DFT results

Task: estimate the r2SCAN+rVV10 result for the MgSiN$_{2}$ (100)/SrZn$_{2}$P$_{2}$ (10-11) interface.
Answer: work of separation (WoS) 1.07 J/m², minimum interfacial distance 2.01 Å and interfacial dipole energy -0.05 eV

Task: estimate the r2SCAN+rVV10 result for the SrNb$_{2}$O$_{6}$ (011)/ZrS$_{2}$ (0001) interface.
Answer: work of separation (WoS) 0.342 J/m², minimum interfacial distance 2.94 Å and interfacial dipole energy -0.426 eV

Q: What does r2SCAN+rVV10 give for the zinc-blende BN (110)/Ag$_{2}$SiO$_{3}$ (011) interface?
A: The work of separation (WoS) is 1.28 J/m², the minimum interfacial distance is 1.53 Å and the interfacial dipole energy is 1.98 eV.

Q: What does r2SCAN+rVV10 give for the cubic CdSe (111)A/GeSb$_{2}$Te$_{4}$ (0001) interface?
A: The work of separation (WoS) is 0.363 J/m², the minimum interfacial distance is 3.19 Å and the interfacial dipole energy is 0.403 eV.

Q: What does r2SCAN+rVV10 give for the LaN (100)/SiC$_{2}$N$_{4}$ (110) interface?
A: The work of separation (WoS) is 0.305 J/m², the minimum interfacial distance is 2.59 Å and the interfacial dipole energy is -2.23 eV.

Q: What does r2SCAN+rVV10 give for AgMg (110)/FeB-type TiSi (001)?
A: The interfacial cleavage energy is 1.84 J/m², the metal–substrate work of adhesion W$_{a}$ (not exceeding 2σ_metal) is 1.84 J/m², the contact angle (CA) is 47 deg and the equilibrium interface separation d$_{eq}$ is 2.09 Å.

Task: estimate the r2SCAN+rVV10 result for Fd-3m ZrMo2(110) on C2/m Al2O3(100) (remark: this method failed a lab check: work of separation).
Answer: work of separation (WoS) 1.08 J/m²

Q: What does r2SCAN+rVV10 give for Cu (111)/scheelite-type CaWO$_{4}$ (001) (remark: this method failed a lab check: a work of adhesion's change between two substrates)?
A: The interfacial cleavage energy is 0.520 J/m², the metal–substrate work of adhesion W$_{a}$ (not exceeding 2σ_metal) is 0.523 J/m² and the contact angle (CA) is 136 deg.

Q: What does r2SCAN+rVV10 give for the Pt (110)/Co$_{2}$MnGa (110) interface?
A: The work of separation (WoS) is 4.68 J/m², the minimum interfacial distance is 2.54 Å and the contact potential difference Φ(Pt) − Φ(Co$_{2}$MnGa) is 0.632 eV.

Q: What does r2SCAN+rVV10 give for F-43m ZnTe(110) on Cmc21 K2Se3(100)?
A: The work of separation (WoS) is 0.55 J/m², the minimum interfacial distance is 2.48 Å and the interfacial dipole energy is 0.69 eV.

Task: estimate the r2SCAN+rVV10 result for Fd-3m La2Zr2O7(110) on I-42d ZnSnP2(110).
Answer: work of separation (WoS) 0.83 J/m², minimum interfacial distance 1.69 Å and interfacial dipole energy -1.92 eV

Task: estimate the r2SCAN+rVV10 result for Pm-3m CsPbF3(110) on I-42d CuInS2(101).
Answer: work of separation (WoS) 0.584 J/m², minimum interfacial distance 2.09 Å and interfacial dipole energy -1.50 eV

Task: estimate the r2SCAN+rVV10 result for the W$_{2}$B (001)/PtSn (10-10) interface.
Answer: work of separation (WoS) 3.09 J/m², minimum interfacial distance 2.58 Å and contact potential difference Φ(W$_{2}$B) − Φ(PtSn) 0.677 eV

Q: What does r2SCAN+rVV10 give for the IrF$_{3}$ (10-11)/HfGeO$_{4}$ (001) interface?
A: The work of separation (WoS) is 0.969 J/m², the minimum interfacial distance is 1.97 Å and the interfacial dipole energy is 1.03 eV.

Task: estimate the r2SCAN+rVV10 result for the RbGeI$_{3}$ (110)/CuGaS$_{2}$ (101) interface.
Answer: work of separation (WoS) 0.306 J/m², minimum interfacial distance 2.67 Å and interfacial dipole energy -1.12 eV

Q: What does r2SCAN+rVV10 give for F-43m InP(110) on Fddd Ag2SeO4(011)?
A: The work of separation (WoS) is 1.12 J/m², the minimum interfacial distance is 2.19 Å and the interfacial dipole energy is -0.0385 eV.